DFT results

Calculations on SiBr2Cl4 [C2] (gap: HSE06, wavelength: 366, thickness: 500) with r²SCAN+rVV10 with independent particles and HSE06's gap, at 366 nm yield a refractive index n (λ = 366 nm) of 1.59 and a refractive-index anisotropy at 366 nm of 0.266.